Calculated properties

## Ag2CuPS4 [I-4]
DFT-r2SCAN results
remark: signs depend on the cell's orientation
ionic contribution to the clamped EO tensor element r$_{63}$: -0.84 pm/V
ionic contribution to the clamped EO tensor element r$_{13}$: -0.01 pm/V
ionic contribution to the clamped EO tensor element r$_{41}$: -0.08 pm/V
ionic contribution to the clamped EO tensor element r$_{51}$: 0.63 pm/V

## Mo3Se2S4 [P-6m2]
r2SCAN and r2SCAN+rVV10 results
remark: signs depend on the cell's orientation
ionic contribution to the clamped EO tensor element r$_{22}$: -0.03 pm/V